When Ga replacing Hf neighboring Y replacing Hf in ordered Hf₀.₅Zr₀.₅O₂ in Pc, no. 7 (ordered mixed crystal) is calculated with PBE0 (remark: the host may rearrange around Ga_Hf–Y_Hf(+2); the host may rearrange around Ga_Hf–Y_Hf(+1)), the trap level E_t − E_v (+/2+) is 0.87 eV.
When NiO₃Pd in R3̄, no. 148 is calculated with r²SCAN+U with the gap of HSE06, with independent particles, the film k at 248 nm is 2.13 and the film n at 248 nm is 2.26.
We ran r²SCAN+U+rVV10 on BaCl₈Cu₂Mn in C2/m, no. 12 and found that its V_zz at the Ba nucleus is -8.94 ×10²¹ V/m², its asymmetry parameter η of the Ba EFG tensor is 0.85, its absolute value of the nuclear quadrupole coupling constant of barium is 51.0 MHz, its highest Ba NQR frequency is 28.4 MHz, its V_zz at the Cu nucleus is -13.5 ×10²¹ V/m² and its asymmetry parameter η of the Cu EFG tensor is 0.90.
We ran r²SCAN+U shifted to the HSE06 gap on manganotantalite (MnO₆Ta₂) and found that its n (E ∥ a, λ = 589 nm) is 2.20, its index of refraction along b at a wavelength of 589 nm is 2.15 and its refractive index for 589 nm light polarised parallel to the c-axis is 2.20.
When Te replacing Al in glassy Al₀.₅N₀.₅ (site-averaged) is calculated with r2SCAN (remark: the same calculation in HSE06 failed its lab check in oxides; a learned potential made the glass), the trap level E_t − E_v (+/2+) is -0.15 eV and the trap level E_t − E_v (0/+) is 1.73 eV.
We ran r2SCAN on Sr2InZrS5 in Cmc21 and found that its DOS effective mass m_d* of the conduction band is 0.55 m₀, its effective density of states in the conduction band at 300 K is 1e+19 cm⁻³, its E(next same-spin CB) − E(lowest CB) is 0.10 eV, its hole effective mass is 8.0 m₀, its density of states effective mass of holes is 5.3 m₀ and its hole effective density of states (Nv) at 300 K is 3e+20 cm⁻³.
We ran r²SCAN with HSE06 band edges on Li replacing Hg in Cu₂HgO₄ in I4₁/a, no. 88 (equilibrated with the crystal's decomposition phases) (remark: further charges may be stable) and found that its defect formation energy at the valence band maximum (q = +1) is 1.40 eV and its defect formation energy at the valence band maximum (q = -1) is 2.24 eV.
We ran r2SCAN on Fe₂Sc₆Te in Immm, no. 71 and found that its μ_0M_s is 0.070 T and its electron spin polarisation at ε_F is -17 %.
We ran r2SCAN on HfCoNiSi3 in R3m (+1% biaxial strain in the (0001) plane) and found that its softest optical mode frequency at q = 0 (negative if unstable) is 107.8 cm^-1.
When the La₂P₂PtRh (112̄0) surface in P6̄m2, no. 187 (d_slab = 6.2 Å) is calculated with r2SCAN, the electron work function is 3.5 eV.
We ran r2SCAN on Ca2Zn4AlSi3 in P-4m2 and found that its bare Drude plasma energy is 4.27 eV, its smallest eigenvalue of the unscreened plasma frequency tensor is 1.67 eV, its lowest plasmon frequency is 14.12 eV, its solar absorptance α_s (opaque) is 47 %, its VLT (10 nm film) is 20 % and its energy width ΔE of the hyperbolic window is 0.34 eV.
When Ca₂CuIr in P4/mmm, no. 123 is calculated with r2SCAN, the Fermi-level density of states g(E_F) in the presence of SOC is 0.28 per eV per atom and the cohesive energy with SOC is 3.72 eV/atom.
When AgLiSb₂Se₄ in P2/m, no. 10 is calculated with HSE06, the calculated electronic band gap is 0.4 eV.
When CsS₈Y₅ in C2/m, no. 12 ((001) plane strained biaxially by -2.4%) is calculated with PET-OMat-S (machine-learned potential), the strain energy E_s is 9.738 meV atom⁻¹ and the average in-plane normal stress (+ tensile, − compressive) is -2.393 GPa.
We ran r²SCAN+rVV10 with dielectric-dependent hybrid r²SCAN band edges on InGaP₂ (001) (P4̄m2) [zincblende (100)] on top of zinc tin phosphide (100) (I4̄2d), coincidence cell 2 (remark: not checked against measurements) and found that its valence band offset (film relative to the substrate) is -0.09 eV and its conduction band offset (film relative to the substrate) is 0.03 eV.
We ran RPA@r²SCAN on B2CSe in I-42d and found that its E_form is 0.0 eV/atom.
When C₁₂H₁₁Br₂CuN₃ in P2₁, no. 4 is calculated with r²SCAN+rVV10, the copper 3d occupation number per atom is 9.3, the occupied Cu 3d band center relative to the valence band maximum is -2.42 eV, the carbon 2p occupation number per atom is 2.7, the occupied C 2p band center relative to the valence band maximum is -5.58 eV, the nitrogen 2p occupation number per atom is 3.6 and the occupied N 2p band center relative to the valence band maximum is -4.95 eV.
When pyrite-type MgSe₂ is calculated with r2SCAN, the incompressibility is 56 GPa.
We ran r2SCAN on AgCuSrZn in R3m, no. 160 and found that its E_form is -0.2 eV/atom.
We ran r2SCAN on BiGa₂Rh₅Y₂ in P4/mbm, no. 127 and found that its optical absorption per unit volume of a small spherical particle in water between 400 and 700 nm is 16 μm²/μm³ and its optical absorption per unit volume of a small spherical particle in water between 700 and 1350 nm is 4.4 μm²/μm³.
When O₄PdS in P4₂/m, no. 84 is calculated with r2SCAN, the m_e* in the ab plane is 12 m₀ and the electron effective mass along c is 6.6 m₀.
When GaIn₂Pd₄Y in R3̄m, no. 166 is calculated with r2SCAN, the optical absorption per unit volume of a small spherical particle in water between 400 and 700 nm is 24 μm²/μm³ and the optical absorption per unit volume of a small spherical particle in water between 700 and 1350 nm is 5.4 μm²/μm³.
When the nickel monoaluminide (110)–zirconium silicate (100) interface is calculated with r²SCAN+rVV10 (remark: this method failed its lab check), the W_sep is 0.84 J m⁻², the work of adhesion W_ad (at most 2γ_metal) is 0.84 J m⁻² and the equilibrium contact angle is 126 deg.
We ran r2SCAN on Al₇C in P3, no. 143 and found that its density ρ is 2.77 g/cm3, its formation energy ΔE_cp relative to the most competing phases is 85 meV atom⁻¹, its energy of cohesion is 4.07 eV/atom and its DOS(E_F) is 0.27 per eV per atom.
We ran r2SCAN on suolunite (Ca2Si2O5(OH)2·H2O) in Fdd2 and found that its bandgap pressure coefficient α_P is 98.4 meV/GPa, its calculated bandgap volume deformation potential α_V is -6.31 eV, its calculated direct band gap deformation potential ∂E_g,dir/∂ln V is -6.31 eV and its bulk modulus under hydrostatic loading is 64.1 GPa.
When the 193Ir Mössbauer spectrum of IrLi₂Si₃ in P6₃/mmc, no. 194 is calculated with r2SCAN, the isomeric shift of iridium referred to Ir metal is 0.35 mm/s.
When MgNiCrO(PO4)2 in Pnma is calculated with r²SCAN+U, the hole effective density of states (Nv) at 300 K is 2.3e+20 cm⁻³, the spacing between the uppermost valence band and the next one of like spin is 0.00 eV and the splitting between the highest spin-up and highest spin-down valence states is 0.40 eV.
When S₂Sc₃Si in Immm, no. 71 is calculated with r2SCAN, the atomic volume is 19 Å³/atom.
When CHfN₃Ta₃ in P3m1, no. 156 is calculated with SevenNet-l3i5 (machine-learned potential), the incompressibility is 330 GPa.
When the (010) surface of Ti2WCu4Al in P21/m (8.4 Å film) is calculated with r2SCAN, the electron work function is 3.9 eV.
When FeMn₃O₂₄P₆Sn₂ in P1, no. 1 is calculated with r²SCAN+U, the μ_0M_s is 0.24 T.
We ran r2SCAN on AlAsBa₂Pd₆ in R3̄m, no. 166 and found that its V_zz at the Ba nucleus is -5.15 ×10²¹ V/m², its asymmetry parameter η of the Ba EFG tensor is 0.00, its absolute value of the nuclear quadrupole coupling constant of barium is 29.4 MHz, its highest Ba NQR frequency is 14.7 MHz, its V_zz at the Al nucleus is -5.64 ×10²¹ V/m² and its asymmetry parameter η of the Al EFG tensor is 0.00.